compound  space group  case  method  result
magnesium titanium nitride MgTiN2  R-3m, No. 166  -  GGA-PBEsol  lowest optical phonon at the zone centre (negative if imaginary) 47.26 cm⁻¹; mean lattice thermal conductivity at 300 K 9.355 W/(m K); lattice thermal conductivity across the c axis at 300 K 10.53 W/(m K); lattice thermal conductivity along the c axis at 300 K 7.008 W/(m K); mean lattice thermal conductivity at 300 K with a single isotope of each element 9.529 W/(m K)
magnesium silver telluride MgAg2Te2  P-3m1, No. 164  -  LDA  lowest optical phonon at the zone centre (negative if imaginary) 69.20 cm⁻¹
SnGe4Se4Te  R3m, No. 160  -0.75% isotropic strain within the (0001) plane  SevenNet-l3i5 (machine-learned potential)  lowest optical phonon at the zone centre (negative if imaginary) 28.12 cm⁻¹
MgAsTe  Pmn2_1, No. 31  -  GGA-PBEsol  lowest optical phonon at the zone centre (negative if imaginary) 38.35 cm⁻¹
spinel nickel orthogermanate  -  at p = 4 GPa  HSE06  lowest optical phonon at the zone centre (negative if imaginary) 170.8 cm⁻¹
potassium yttrium indium oxide K2YInO4  P2/m, No. 10  -  SevenNet-0 (machine-learned potential)  lowest optical phonon at the zone centre (negative if imaginary) 98.28 cm⁻¹
Ba-Pt-Ga compound Ba2PtGa  R3m, No. 160  -  SevenNet-l3i5 (machine-learned potential)  lowest optical phonon at the zone centre (negative if imaginary) 42.47 cm⁻¹
Mg2SeTe  I-42d, No. 122  at p = 6 GPa  GGA-PBEsol  lowest optical phonon at the zone centre (negative if imaginary) 32.16 cm⁻¹; mean lattice thermal conductivity at 300 K 1.434 W/(m K); lattice thermal conductivity across the c axis at 300 K 1.463 W/(m K); lattice thermal conductivity along the c axis at 300 K 1.377 W/(m K); mean lattice thermal conductivity at 300 K with a single isotope of each element 1.450 W/(m K)
hafnium tin zirconium carbide HfSn3Zr4C2  Fmmm, No. 69  -  r²SCAN  lowest optical phonon at the zone centre (negative if imaginary) -183.4 cm⁻¹
cesium strontium hydride CsSrH3  Pm-3m, No. 221  -  LDA  lowest optical phonon at the zone centre (negative if imaginary) 68.73 cm⁻¹; mean electronic relative permittivity 3.628; long-wavelength refractive index (mean over directions) 1.905; birefringence (extraordinary less ordinary index) 0.000
downeyite (selenious anhydride)  -  -1% isotropic strain within the (001) plane  MACE-MPA-0+D3(BJ) (machine-learned potential)  lowest optical phonon at the zone centre (negative if imaginary) 27.38 cm⁻¹
Na2CaSnSTe3  Cm, No. 8  +2% isotropic strain within the (100) plane  r²SCAN  lowest optical phonon at the zone centre (negative if imaginary) 32.79 cm⁻¹; mean electronic relative permittivity 4.487; long-wavelength refractive index (mean over directions) 2.118
B2 rhodium aluminide  -  -2% uniaxial deformation along [110]  vdW-DF-cx  lowest optical phonon at the zone centre (negative if imaginary) 282.0 cm⁻¹
In3Ga2P2As3  C2, No. 5  -  GGA-PBEsol  lowest optical phonon at the zone centre (negative if imaginary) 68.78 cm⁻¹
Rb2Ag2SeTe  P-6m2  -1% biaxial strain in the (10-10) plane  r²SCAN  lowest optical phonon at the zone centre (negative if imaginary) 40.32 cm⁻¹
beryllium silver titanium sulfide BeAg2TiS4  I-42m, No. 121  -  PET-OMAD-S (machine-learned potential)  lowest optical phonon at the zone centre (negative if imaginary) 52.73 cm⁻¹
Ir-Cu-Al compound Ir2CuAl  P4/mmm, No. 123  -  PET-OMAD-S (machine-learned potential)  lowest optical phonon at the zone centre (negative if imaginary) 74.76 cm⁻¹
MgHfPtZn  F-43m  at 10 GPa  SevenNet-l3i5 (machine-learned potential)  lowest optical phonon at the zone centre (negative if imaginary) 78.27 cm⁻¹
beta-trisilicon tetranitride  -  shear strain of +2.25% between the [0001] and [11-20] directions  GFN1-xTB (tight binding)  lowest optical phonon at the zone centre (negative if imaginary) 146.2 cm⁻¹
Mn-Rh-Co compound MnRh5Co2  I4/mmm, No. 139  -  GGA-PBEsol  lowest optical phonon at the zone centre (negative if imaginary) 126.1 cm⁻¹
Sn2HfGeN4  Cm, No. 8  -  GGA-PBEsol  lowest optical phonon at the zone centre (negative if imaginary) 79.93 cm⁻¹
calcium aluminum arsenide CaAl2As2  R-3m, No. 166  -  GGA-PBEsol  lowest optical phonon at the zone centre (negative if imaginary) 88.04 cm⁻¹
cerium oxyselenide  P-3m1, No. 164  -  MACE-MPA-0 (machine-learned potential)  lowest optical phonon at the zone centre (negative if imaginary) 99.46 cm⁻¹
Au2N2C2SO  Pm, No. 6  +2% isotropic strain within the (001) plane  r2SCAN+D3(BJ)  lowest optical phonon at the zone centre (negative if imaginary) 41.04 cm⁻¹